Computed values

rhombohedral NiAuCu2 intermetallic (R3m) by DFT-PBEsol -> unit cell volume (hexagonal axes, 12 atoms) 153.7 Å³
PbTiCl6 (R3) by PET-MAD-S 1.6+D3(BJ) (machine-learned potential) -> unit cell volume (hexagonal axes, Z = 3) 662.0 Å³, volume per atom 27.58 Å³
Tl5SbO5 (Cmc21) by DFT (r2SCAN) -> unit cell volume 1793 Å³, number of formula units Z 8
monoclinic Nb2Rh2AsP (P2_1/m) by hybrid DFT (HSE06) -> unit cell volume 175.0 Å³, number of atoms in the cell 12
tetragonal Na2BeGeSe4 (I-4) by DFT (r2SCAN) -> unit cell volume 386.0 Å³, number of formula units Z 2
orthorhombic Cu2HgSiS2Te2 (Fmm2) by DFT-PBEsol -> unit cell volume (Z = 4) 735.5 Å³, volume per atom 22.98 Å³
orthorhombic Co3RhFe2Ga2 intermetallic (Fmmm) by HISS -> unit cell volume 406.1 Å³, number of atoms in the cell 32
Mg2InIrTeO8 (C2) by DFT (r2SCAN) -> unit cell volume (26 atoms) 312.5 Å³
ZnSnN2 (P21/c) by DFT (r2SCAN) -> unit cell volume (Z = 4) 226.6 Å³
trigonal titanium molybdenum nitride (TiMoN2) (P-3m1) by DFT-PBEsol -> unit cell volume 38.45 Å³, number of atoms in the cell 4
FeRh3Al2 (P4/mmm) by DFT-PBEsol -> unit cell volume (6 atoms) 78.39 Å³
NiCoGa2 (P4/mmm) by HISS -> unit cell volume (Z = 1) 46.12 Å³